r2SCAN+rVV10 gives orthorhombic antimony sulfide a cell volume V (Z = 4) of 494.6 Å³ and a volume per atom of 24.73 Å³.
DFT-r2SCAN gives CoFe4Te4 (Pmm2) a cell volume V (Z = 1) of 200.1 Å³ and a volume per atom of 22.23 Å³.
PET-OMat-S (machine-learned potential) gives orthorhombic CaFeGe₂ (Cmcm, no. 63) (remark: doubtful: it relaxed to a cell whose proportions differ from the given one's by over 8%) a cell volume V of 309.0 Å³ and a number of formula units Z of 4.
PET-OMat-S (machine-learned potential) gives cubic MnO₂ (manganese dioxide) (Fd3̄m, no. 227) a cell volume V (Z = 16) of 555.7 Å³.
DFT (LDA) predicts that GeSc2Se2Te2 (R3m) has a cell volume V (hexagonal axes, 21 atoms) of 531.8 Å³.
DFT-r2SCAN predicts that tetragonal ScB₄ (P4/mbm, no. 127) has a cell volume V of 187.6 Å³, a number of atoms in the cell of 20 and a volume per atom of 9.380 Å³.
DFT-PBEsol predicts that cadmium gallate spinel has a cell volume V (Z = 8) of 640.1 Å³.
PET-OMAD-S (machine-learned potential) predicts that trigonal TiMo₅Al₂C₄ (P3m1, no. 156) has a cell volume V of 145.6 Å³, a number of formula units Z of 1 and a volume per atom of 12.14 Å³.
DFT-PBE predicts that orthorhombic PdNiSi₂ (Pmn2₁, no. 31) has a cell volume V of 110.3 Å³ and a number of formula units Z of 2.
r2SCAN+rVV10 predicts that monoclinic GaIn₃P₂Sb₂ (Pm, no. 6) has a cell volume V of 225.8 Å³ and a number of atoms in the cell of 8.
rMS-RPBEl gives monoclinic Hf₂ZrTi₃Al₆ (C2/m, no. 12) a cell volume V of 424.2 Å³, a number of formula units Z of 2 and a volume per atom of 17.68 Å³.
rev-vdW-DF2 gives orthorhombic SbBN₂ (Pmmn, no. 59) a cell volume V of 93.70 Å³ and a number of formula units Z of 2.
MACE-MPA-0 (machine-learned potential) predicts that tetragonal CuAl₃ (I4/mmm, no. 139) has a cell volume V of 120.9 Å³, a number of formula units Z of 2 and a volume per atom of 15.11 Å³.
r2SCAN+rVV10+SOC gives orthorhombic CdHg₂ZnTe₄ (Pmm2, no. 25) a cell volume V of 261.9 Å³, a number of atoms in the cell of 8 and a volume per atom of 32.74 Å³.
DFT-PBEsol gives tetragonal Li₄OI₂ (I4/mmm, no. 139) a cell volume V (14 atoms) of 250.1 Å³.
PET-OMAD-S (machine-learned potential) predicts that monoclinic ordered W₀.₅Mo₀.₅N (Cm, no. 8) has a cell volume V (32 atoms) of 317.6 Å³.
r2SCAN+rVV10 gives CdAs2 (P21/c) a cell volume V of 649.0 Å³ and a number of formula units Z of 8.
DFT-r2SCAN predicts that hexagonal Ca₃PdGa₃Sn₂ (P6̄2m, no. 189) has a cell volume V of 205.0 Å³, a number of atoms in the cell of 9 and a volume per atom of 22.78 Å³.
DFT-PBEsol predicts that K2Te5 (C2/m) has a cell volume V of 502.5 Å³ and a number of atoms in the cell of 14.
DFT-PBEsol gives monoclinic TiCoNi₂Al₄ (Pm, no. 6) a cell volume V (8 atoms) of 111.1 Å³ and a volume per atom of 13.89 Å³.
MS2 predicts that Fe2CoGa (F-43m) has a cell volume V of 183.2 Å³ and a number of formula units Z of 4.
HSE06+D3 gives Tl-2212 (Tl-2212) a cell volume V of 431.4 Å³ and a number of formula units Z of 2.
DFT-r2SCAN gives tetragonal Sr₂CaAg₄Zn₃ (P4̄m2, no. 115) a cell volume V (10 atoms) of 237.7 Å³ and a volume per atom of 23.77 Å³.
DFT-r2SCAN predicts that hexagonal Zr₄AuAsO₂ (P6̄m2, no. 187) has a cell volume V (8 atoms) of 130.0 Å³.